With r2SCAN+rVV10, we obtain for monoclinic C6H2CdN2O4 (P21/c) an energy offset between the first and second valence bands of 0.08 eV.